Simulation summary

GaAl (P-1) was studied in r2SCAN, where its principal component of the electric field gradient at the gallium site equals -2.35 ×10²¹ V/m², its EFG asymmetry parameter η at the Ga site equals 0.07, its abs(CQ) for Ga equals 9.71 MHz, its highest Ga NQR frequency equals 4.86 MHz, its principal component of the electric field gradient at the aluminum site equals 0.38 ×10²¹ V/m² and its EFG asymmetry parameter η at the Al site equals 0.18.
Ir5TiY4 (#123) was studied in r2SCAN, where its optical dielectric constant (real part, 633 nm) equals -4.3 and its ε″(633 nm) equals 15.